Computed values

We ran r²SCAN with HSE06 band edges on Ni_{Y} in LaY7O12 (space group C2/c) (Wyckoff position 8f (0.22, 0.25, 0.72)) (remark: further charges may be stable) and found that its photoluminescence linewidth at room temperature for recombination of a conduction-band electron with the defect in charge state 0 is 0.73 eV. We ran r²SCAN with HSE06 band edges on O_{P} in Zn2SnSiP4 (space group I-4) (remark: further charges may be stable) and found that its PL FWHM (300 K, hole capture, initial charge -1) is 0.37 eV. We ran r²SCAN with HSE06 band edges on Sn_{In} in Y2ScInS6 (space group R3) and found that its PL FWHM (300 K, hole capture, initial charge 0) is 0.38 eV. When Se_{As} in ZnAs2 (space group P43212) (8b site (0.0, 0.98, 0.87)) is calculated with r²SCAN with HSE06 band edges, the PL FWHM (300 K, hole capture, initial charge 0) is 0.19 eV.